First-principles data

| formula | space group | case | method | median MFP of heat-carrying phonons [nm] | median group velocity vg of the heat carriers [km s⁻¹] | thermal-conductivity-weighted median phonon lifetime [ps] |
|---|---|---|---|---|---|---|
| BiFO2Zn | P4mm, tetragonal | for T = 300 K | r2SCAN+rVV10 | 18 | 2.1 | 8.1 |
| β-Ge3N4 | P63/m, hexagonal | for T = 300 K | DFT (r2SCAN) | 89 | 3.6 | 25 |
| ordered CaTe0.5Se0.5 | R-3m, rhombohedral | for T = 600 K | r2SCAN+rVV10 | 16 | 2.2 | 7.6 |
| platinum selenide PtSe | P42/mmc, tetragonal | for T = 600 K | DFT (r2SCAN) | 77 | 2.3 | 30 |
| ordered TiGe1.5Si0.5 | C2221, orthorhombic | for T = 600 K | DFT (r2SCAN) | 40 | 3.4 | 10 |
| Cu6S8SiW | P63mc, hexagonal | for T = 300 K | DFT (r2SCAN) | 160 | 2.2 | 59 |
| iron tantalum telluride FeTaTe3 | P21/m, monoclinic | for T = 600 K | r2SCAN+rVV10 | 22 | 1.6 | 13 |
| ordered ZnSnSb1.5P0.5 | C2, monoclinic | for T = 300 K | r2SCAN+rVV10 | 180 | 2.0 | 85 |
| indium tin molybdenum oxide InSnMoO6 | P42nm, tetragonal | for T = 300 K | r2SCAN+U | 60 | 3.6 | 14 |
| Al2Si2O7 | C2/c | at 600 K | DFT (r2SCAN) | 48 | 4.7 | 9.0 |
| lanthanum yttrium oxide La3Y13O24 | C2, monoclinic | for T = 300 K | DFT (r2SCAN) | 110 | 3.2 | 29 |
| Al6Ca4O12Te | I-43m, cubic | for T = 600 K | DFT (r2SCAN) | 1.4 | 2.4 | 0.62 |
| Bi2ClErO4 | P4/mmm, tetragonal | for T = 600 K | DFT (r2SCAN) | 11 | 2.2 | 5.2 |
| Ga2MgN4Si | I-42m, tetragonal | for T = 600 K | DFT (r2SCAN) | 100 | 4.8 | 19 |
| Ba2ClCsS4Sn | I4/mcm, tetragonal | for T = 600 K | r2SCAN+rVV10 | 9.4 | 2.1 | 4.3 |
| Cu2GeS4Sr | C2, monoclinic | for T = 300 K | DFT (r2SCAN) | 15 | 2.1 | 6.2 |
| Ca3InN3 | Cmcm | at 300 K | DFT (r2SCAN) | 50 | 3.3 | 12 |
| silver aluminum sulfide AgAlS2 | Pna21, orthorhombic | for T = 300 K | DFT (r2SCAN) | 14 | 1.8 | 9.4 |
| zinc rhodium selenide ZnRh2Se4 | Fd-3m, cubic | for T = 300 K | DFT (r2SCAN) | 130 | 2.3 | 46 |
| platinum germanide PtGe2 | Pnnm, orthorhombic | for T = 300 K | DFT (r2SCAN) | 70 | 2.4 | 27 |
| CaLa2TiO6 | P21/c | at 300 K | DFT (r2SCAN) | 40 | 3.1 | 11 |
| yttrium zirconium oxide Y4Zr3O12 | P-1, triclinic | for T = 600 K | DFT (r2SCAN) | 24 | 3.6 | 4.7 |
| magnesium nitride Mg3N2 | Ia-3, cubic | for T = 600 K | DFT (r2SCAN) | 26 | 5.1 | 4.9 |
| magnesium gallium sulfide Mg2Ga2S5 | P-3m1, trigonal | for T = 600 K | r2SCAN+rVV10 | 18 | 2.8 | 6.8 |
| ordered Mg0.75Zn0.25O | Cmmm, orthorhombic | for T = 600 K | DFT (r2SCAN) | 15 | 4.7 | 2.8 |
| zircon-type LuO4V | I41/amd, tetragonal | for T = 600 K | DFT (r2SCAN) | 12 | 2.8 | 3.5 |
| AsCrFeO3Sr2 | P4/nmm, tetragonal | for T = 300 K | DFT (r2SCAN) | 38 | 2.7 | 12 |
| AgC2FeO6 | R-3, rhombohedral | for T = 600 K | r2SCAN+U | 6.7 | 2.6 | 2.7 |
| intermetallic Ba2MgBi2 | Cmc21, orthorhombic | for T = 600 K | r2SCAN+rVV10 | 12 | 1.3 | 8.8 |
| K3O3Sb | P213, cubic | for T = 300 K | DFT (r2SCAN) | 11 | 1.8 | 4.9 |
| double perovskite LuNbO6Sr2 | - | for T = 300 K | DFT (r2SCAN) | 19 | 2.8 | 7.1 |
| wurtzite AlAs | P63mc, hexagonal | for T = 600 K | DFT (r2SCAN) | 140 | 3.0 | 39 |